First-principles data

[rVV10] URh2Si2 in I4/mmm: volume of the conventional unit cell = 166.9 Å³, number of atoms in the cell = 10
[WC] Cs3Li3P2 in R-3m, no. 166: cell volume (hexagonal axes) = 733.5 Å³, number of atoms in the cell = 24, volume per atom = 30.56 Å³
[rVV10] SrTeSO6 in R3, no. 146: unit-cell volume (hexagonal axes) = 578.6 Å³, number of atoms in the cell = 27
[DFT-PBEsol] Hg4SSe3 in Cm: conventional cell volume = 446.8 Å³, number of formula units Z = 2